First-principles data

Formula & Space group & System & Theory & Remark & Magnetic moment [μB/atom] \\
\hline
AlKMnO$_4$ & No. 10 & - & r2SCAN+U & - & 0.00 \\
BeMgTe$_4$Zn$_2$ & No. 82 & - & HSEsol & - & 0.00 \\
BeCN2 & P21/c & - & DFT (r2SCAN) & - & 0.00 \\
Eu$_3$O$_7$V$_2$ & No. 139 & - & DFT (r2SCAN) & - & 1.43 \\
Co$_4$Fe$_5$Ni & No. 123 & (110) surface plane, t$_{film}$ = 7.9 Å & DFT (PBEsol) & - & 2.14 \\
Li$_5$N$_4$Zr$_2$ & No. 164 & - & DFT (r2SCAN) & - & 0.00 \\
YFe5 & P6/mmm & -1% biaxial strain in the (0001) plane & DFT (PBEsol) & - & 1.46 \\
RuCl2F & Immm & - & r2SCAN+rVV10 & - & 0.25 \\
CaTa2O6 & Cmc21 & - & DFT (r2SCAN) & - & 0.00 \\
BaIr2B2 & I4/mmm & - & r2SCAN+rVV10 & - & 0.00 \\
Ge$_2$IrLa$_2$ & No. 12 & - & DFT (r2SCAN) & - & 0.00 \\
AuBe$_4$Lu & No. 216 & - & DFT (r2SCAN) & - & 0.23 \\
Ir$_2$LiSb & No. 225 & - & DFT (r2SCAN) & - & 0.00 \\
CaS$_4$Sc$_2$ & No. 227 & - & DFT (r2SCAN) & - & 0.00 \\
Co$_2$Ga$_2$Mn & No. 164 & - & DFT (r2SCAN) & - & 0.00 \\
F$_3$Sb & No. 136 & - & r2SCAN+D4 & - & 0.00 \\
InPd$_4$Tb$_3$ & No. 229 & - & DFT (r2SCAN) & 4f moments left out & 0.00 \\
ordered Mg$_{0.8}$Zn$_{0.2}$O & No. 139 & - & hybrid DFT (HSE06) & - & 0.00 \\
Co$_6$FeGe$_3$Ti$_2$ & No. 71 & - & DFT (r2SCAN) & - & 0.83 \\
Cu$_3$K$_3$NP & No. 160 & - & HSEsol & - & 0.00 \\
BaCuScTe$_3$ & No. 63 & - & hybrid DFT (HSE06) & - & 0.00 \\
AsBiSe$_2$Te & No. 156 & - & r2SCAN+D4 & - & 0.00 \\
BeSiF6 & Imm2 & - & DFT (r2SCAN) & - & 0.00 \\
Ba$_2$O$_6$TaTl & No. 148 & - & DFT (r2SCAN) & - & 0.00 \\